First-principles data

We ran r2SCAN on LaPdCu [P-6m2] and found that its E_hull is 23 meV atom⁻¹, its atomisation energy per atom is 4.53 eV per atom, its density of states at the Fermi level is 0.60 per eV per atom, its band value of the electronic specific heat coefficient is 4.23 mJ/(mol K²) and its crystal density is 7.91 g/cc. We ran r2SCAN+rVV10 on BaMgP2 [Cm] and found that its E_hull is 106 meV atom⁻¹, its atomisation energy per atom is 3.77 eV per atom, its density of states at the Fermi level is 0.18 per eV per atom, its band value of the electronic specific heat coefficient is 1.72 mJ/(mol K²) and its crystal density is 3.71 g/cc. When Ni12CuSb3 [P4/mmm] is calculated with r2SCAN, the E_hull is 34 meV atom⁻¹, the atomisation energy per atom is 4.27 eV per atom, the density of states at the Fermi level is 0.40 per eV per atom, the band value of the electronic specific heat coefficient is 15.0 mJ/(mol K²), the crystal density is 9.71 g/cc and the SOC-corrected formation energy is -0.059 eV per atom. When Ca3Ni2Sn3 [C2/m] is calculated with r2SCAN, the E_hull is 38 meV atom⁻¹, the atomisation energy per atom is 3.69 eV per atom, the density of states at the Fermi level is 0.56 per eV per atom, the band value of the electronic specific heat coefficient is 10.48 mJ/(mol K²), the crystal density is 5.23 g/cc and the SOC-corrected formation energy is -0.527 eV per atom.